{"formula": "B2 nickel monoaluminide", "sg": "Pm-3m", "xc": "MEAM (force field)", "volume of the unit cell (2 atoms) [Å³]": 23.81}
{"formula": "hexagonal Ni6ScAs4", "sg": "P-6m2", "xc": "r2SCAN", "volume of the unit cell [Å³]": 146.3, "number of formula units Z": 1}
{"formula": "monoclinic AgRh2La2", "sg": "P2/m", "xc": "r2SCAN", "volume of the unit cell [Å³]": 118.4, "number of formula units Z": 1, "volume per atom [Å³]": 23.68}
{"formula": "LiSnSb", "sg": "P4/nmm", "xc": "r2SCAN", "volume of the unit cell (6 atoms) [Å³]": 145.8}